{"compound": "Ti₂Mo", "space_group": "I4/mmm, tetragonal", "method": "r2SCAN meta-GGA", "net magnetic moment [μB per formula unit]": 0.9}